We ran r²SCAN+U on La2MnO6 (space group C2/c) and found that its energy of formation is -2.7 eV/atom.

When Cu2Mg(PO4)2 (space group C2) is calculated with HSE06, the sizes of the largest moments within atomic spheres (Cu) is 0.79 μB.